HSE06 run on monoclinic hafnium(IV) oxide, Al–Sr defect pair (Al_{Hf}–Sr_{Hf}) (remark: the host may rearrange around Al_Hf–Sr_Hf(+1); a lower state of Al_Hf–Sr_Hf(+1) may be missing; shallow levels aren't counted) finished: highest stable charge = 1 e